## CaMgF4 [P4/nbm, #125]
r²SCAN + spin-orbit coupling results
spin splitting of the valence band: 0.00 meV
VB spin-splitting coefficient α: 0.00 eV Å
spin-orbit-induced spin splitting in the conduction band: 0.00 meV
CB spin-splitting coefficient α: 0.00 eV Å

## HgSnTeO6 [P-31c, #163]
r²SCAN + spin-orbit coupling results
spin splitting of the valence band: 0.00 meV
VB spin-splitting coefficient α: 0.00 eV Å
spin-orbit-induced spin splitting in the conduction band: 0.00 meV
CB spin-splitting coefficient α: 0.00 eV Å

## PbMgZnF6 [P-31c]
r²SCAN + spin-orbit coupling results
spin splitting of the valence band: 0.00 meV
VB spin-splitting coefficient α: 0.00 eV Å
spin-orbit-induced spin splitting in the conduction band: 0.00 meV
CB spin-splitting coefficient α: 0.00 eV Å

## K5GaSn2 [P21/m]
r²SCAN + spin-orbit coupling results
spin splitting of the valence band: 0.00 meV
VB spin-splitting coefficient α: 0.00 eV Å
spin-orbit-induced spin splitting in the conduction band: 0.00 meV
CB spin-splitting coefficient α: 0.00 eV Å

## TlHgInCl2 [P2_1/m, #11]
r²SCAN + spin-orbit coupling results
spin splitting of the valence band: 0.00 meV
VB spin-splitting coefficient α: 0.00 eV Å
spin-orbit-induced spin splitting in the conduction band: 0.00 meV
CB spin-splitting coefficient α: 0.00 eV Å

## Cs4PbO3 [P2_1, #4]
r²SCAN + spin-orbit coupling results
spin splitting of the valence band: 13 meV
VB spin-splitting coefficient α: 0.10 eV Å
spin-orbit-induced spin splitting in the conduction band: 8 meV
CB spin-splitting coefficient α: 0.05 eV Å

## delta-GeS2 [I41/acd]
r²SCAN + spin-orbit coupling results
spin splitting of the valence band: 0.00 meV
VB spin-splitting coefficient α: 0.00 eV Å
spin-orbit-induced spin splitting in the conduction band: 0.00 meV
CB spin-splitting coefficient α: 0.00 eV Å

## C28H26N4S4 [P-1]
r²SCAN + spin-orbit coupling results
spin splitting of the valence band: 0.00 meV
VB spin-splitting coefficient α: 0.00 eV Å
spin-orbit-induced spin splitting in the conduction band: 0.00 meV
CB spin-splitting coefficient α: 0.00 eV Å